Computed values

CaTe2O5 in Pbcn by r²SCAN+rVV10 → total magnetic moment per formula unit 0.00 μB
tolbachite (copper(II) chloride) in C2/m by LDA (VWN) → total magnetic moment per formula unit 0.08 μB
Ba6Ca7 in C2/m by PBEsol → total magnetic moment per formula unit 0.00 μB
Mn6FeZnN2 in P4/mmm by r2SCAN (remark: the magnetic order is undecided) → total magnetic moment per formula unit 16.66 μB
UCu3K2S5 in Cmcm by r2SCAN → total magnetic moment per formula unit 0.00 μB
WVNaO6 in P1 by LDA → total magnetic moment per formula unit 0.00 μB
MoSnO4 in Pnma by r2SCAN → total magnetic moment per formula unit 0.00 μB
K2SnAs2 in Ibam by r²SCAN+rVV10 → total magnetic moment per formula unit 0.00 μB
Au2Ni8Fe in C2/m by r2SCAN (remark: another spin order may be lower) → total magnetic moment per formula unit 8.41 μB
LiPd2Cu2 in Amm2 by r2SCAN → total magnetic moment per formula unit 0.00 μB
NiCo8Ir2 in C2/m by SOGGA11 (remark: another spin order may be lower) → total magnetic moment per formula unit 13.40 μB
Ni2Ca2O5 in Pbam by r2SCAN → total magnetic moment per formula unit 0.00 μB